BiCuNiSe3 [P212121] by r²SCAN shifted to the HSE06 gap → theoretical onset above band gap 0.14 eV, onset of direct absorption at 10 per μm 1.46 eV, direct absorption at 589 nm 58 per μm, efficiency of an ideal solar cell 0.5 μm thick by direct absorption 28.2 %
Ga$_{2}$Te$_{2}$S [No. 9] by r²SCAN+rVV10 shifted to the HSE06 gap → theoretical onset above band gap 0.14 eV, onset of direct absorption at 10 per μm 2.49 eV, direct absorption at 589 nm 2.5 per μm, efficiency of an ideal solar cell 0.5 μm thick by direct absorption 23.5 %
BaFe$_{2}$S$_{3}$ [No. 6] by r²SCAN shifted to the HSE06 gap → theoretical onset above band gap 0.04 eV, onset of direct absorption at 10 per μm 2.19 eV, direct absorption at 589 nm 0.00 per μm, efficiency of an ideal solar cell 0.5 μm thick by direct absorption 19.2 %
LaMnSe$_{3}$ [No. 14] by r²SCAN+rVV10 shifted to the HSE06 gap → theoretical onset above band gap 0.04 eV, onset of direct absorption at 10 per μm 0.49 eV, direct absorption at 589 nm 15 per μm, efficiency of an ideal solar cell 0.5 μm thick by direct absorption 10.1 %
Ba$_{4}$Sb$_{2}$O [No. 11] by r²SCAN+rVV10 shifted to the HSE06 gap → theoretical onset above band gap 0.06 eV, onset of direct absorption at 10 per μm 1.97 eV, direct absorption at 589 nm 17 per μm, efficiency of an ideal solar cell 0.5 μm thick by direct absorption 30.1 %
Sr$_{5}$Bi$_{2}$OS [No. 123] by r²SCAN+rVV10 shifted to the HSE06 gap → theoretical onset above band gap 0.04 eV, onset of direct absorption at 10 per μm 2.14 eV, direct absorption at 589 nm 7.7 per μm, efficiency of an ideal solar cell 0.5 μm thick by direct absorption 30.2 %
TiGeTe$_{4}$ [No. 36] by r²SCAN+rVV10 shifted to the HSE06 gap → theoretical onset above band gap 0.26 eV, onset of direct absorption at 10 per μm 1.37 eV, direct absorption at 589 nm 24 per μm, efficiency of an ideal solar cell 0.5 μm thick by direct absorption 20.7 %
RaLaCuS3 [Cmcm] by r²SCAN+rVV10 shifted to the HSE06 gap → theoretical onset above band gap 0.54 eV, onset of direct absorption at 10 per μm 3.88 eV, direct absorption at 589 nm 0.00 per μm, efficiency of an ideal solar cell 0.5 μm thick by direct absorption 5.1 %
LiCa$_{2}$NS [No. 123] by r²SCAN shifted to the HSE06 gap → theoretical onset above band gap 0.07 eV, onset of direct absorption at 10 per μm 3.68 eV, direct absorption at 589 nm 0.47 per μm, efficiency of an ideal solar cell 0.5 μm thick by direct absorption 16.8 %
AgCdF6 [P-1] by r²SCAN shifted to the HSE06 gap → theoretical onset above band gap 0.13 eV, onset of direct absorption at 10 per μm 2.39 eV, direct absorption at 589 nm 6.9 per μm, efficiency of an ideal solar cell 0.5 μm thick by direct absorption 18.4 %
LiLuTeS [No. 156] by r²SCAN shifted to the HSE06 gap+SOC → theoretical onset above band gap 1.09 eV, onset of direct absorption at 10 per μm 3.50 eV, direct absorption at 589 nm 0.00 per μm, efficiency of an ideal solar cell 0.5 μm thick by direct absorption 1.5 %
SrHg$_{2}$Br$_{6}$ [No. 12] by r²SCAN+rVV10 shifted to the HSE06 gap → theoretical onset above band gap 0.17 eV, onset of direct absorption at 10 per μm 3.32 eV, direct absorption at 589 nm 0.00 per μm, efficiency of an ideal solar cell 0.5 μm thick by direct absorption 10.5 %